Computed values

Calculations on barium ytterbium iodide (BaYbI₄) in P2/m with r²SCAN+rVV10 yield an effective mass of electrons of 0.57 m0.
With HISS, we obtain for MgLu2TiO6 in R-3 (remark: doubtful) an effective mass of electrons of 2.17 m0.
With r²SCAN, we obtain for Al10Si2O19 in Cmc21 an effective mass of electrons of 0.54 m0.
With r²SCAN, we obtain for rh-indium(III) oxide (+0.75% shear deformation between [0001] and [11̄00]) (remark: doubtful: the differences between the cells may be largely numerical noise or rounding) an effective mass of electrons of 0.19 m0. As measured, unstrained In2O3 (Ia-3) has an electron mass of 0.3 m_e (crystalline).
With r²SCAN+rVV10, we obtain for Cs₂P₂Si in Ibam an effective mass of electrons of 0.73 m0.
With r²SCAN+rVV10, we obtain for BaLa2S4 in Pnma an effective mass of electrons of 0.70 m0.
Calculations on lithium lutetium scandium telluride (Li₃LuSc₂Te₆) in P3̄1m with GGA-PBEsol yield an effective mass of electrons of 0.47 m0.
With r²SCAN+rVV10, we obtain for Ag₂S₂SnTe in Imm2 an effective mass of electrons of 0.10 m0.
Calculations on Ca₂O₆SbY in R3 with r²SCAN+D3(BJ) yield an effective mass of electrons of 0.49 m0.
Calculations on As₂PbS₄ in R3̄m with r²SCAN+rVV10 yield an effective mass of electrons of 0.23 m0.
With r²SCAN+rVV10, we obtain for H₆N₄O₄Pt in C2/m an effective mass of electrons of 2.20 m0.
With r²SCAN+rVV10, we obtain for C₈H₈AgF₃N₄O₃S in P1̄ an effective mass of electrons of 19.00 m0.